Computed values

Crystal, Space group, Theory, Result
Ga1 V1 Zn2, "P4/mmm, #123", PET-OMat-S (machine-learned potential), unit cell volume (4 atoms) 56.84 Å³
Ba1 La1 O6 V2, "I-4m2, #119", r²SCAN+U, unit cell volume 242.6 Å³; number of atoms in the cell 20
Al1 O5 Ti2, "Cmc2_1, #36", r²SCANh, unit cell volume (32 atoms) 346.6 Å³; volume per atom 10.83 Å³
C4 Nb1 Ti7, "R3m, #160", MACE-MPA-0 (machine-learned potential), unit cell volume (hexagonal axes) 483.8 Å³; number of atoms in the cell 36; volume per atom 13.44 Å³
Mn4VPtC2, Immm, DFT (PBEsol), unit cell volume (Z = 2) 158.2 Å³
Ca1 Zn4, "I4/mmm, #139", r2SCAN meta-GGA, unit cell volume (10 atoms) 176.9 Å³
As2 Ga4 N1 P1, "Pmm2, #25", PBE+D3(BJ), unit cell volume (Z = 1) 170.7 Å³; volume per atom 21.33 Å³
Ge1 Ni2 Zn2, "P-3m1, #164", HSE06 hybrid DFT, unit cell volume 68.17 Å³; number of atoms in the cell 5
As1 Br1 Sn1, "P3m1, #156", PBE+D3(BJ), unit cell volume 83.52 Å³; number of atoms in the cell 3
B3 C1 Mn8, "P422, #89", HSE06 hybrid DFT, unit cell volume 99.03 Å³; number of formula units Z 1; volume per atom 8.253 Å³
In13 Na1 Ni6, "I-4m2, #119", r2SCAN meta-GGA, unit cell volume 779.6 Å³; number of atoms in the cell 40
Al3 Ga4 P7, "R3m, #160", GFN1-xTB (tight binding), "unit cell volume (hexagonal axes, 42 atoms) 925.1 Å³"